First-principles data

Ba2Rh3Ir2B4 in #69 by DFT-r2SCAN → maximum ρλ over the transport axes 24.0 ×10⁻¹⁶ Ω m²